[LDA] Y3Ga5O12 [Ia-3d, no. 230]: unit cell volume (160 atoms) = 1787 Å³
[Tersoff (force field)] orthorhombic tridymite (SiO2) [C2221, no. 20]: conventional cell volume (24 atoms) = 376.9 Å³
[r²SCAN+rVV10] 2H-CrS2: unit cell volume = 101.6 Å³, number of atoms in the cell = 6
[rev-vdW-DF2] ZrS2Br2 [C2/m, no. 12]: volume of the unit cell (Z = 4) = 526.5 Å³, volume per atom = 26.32 Å³
[r²SCAN] BiTeO4 [Cc, no. 9]: cell volume V = 672.0 Å³, number of formula units Z = 8
[r²SCAN] Zr2As [I4/mmm, no. 139]: unit-cell volume = 236.7 Å³, number of atoms in the cell = 12, volume per atom = 19.72 Å³
[GGA-PBEsol] TiPdAl [P-62m]: volume of the conventional unit cell = 136.9 Å³, number of atoms in the cell = 9, volume per atom = 15.21 Å³
[vdW-DF3-opt1] Zr4CN3 [R-3m]: unit cell volume (hexagonal axes, 24 atoms) = 291.7 Å³